Calculated properties

formula; space group; method; conduction-band effective mass [m_0]
cubic ScTlCs2F6; Fm-3m; r²SCAN; 1.10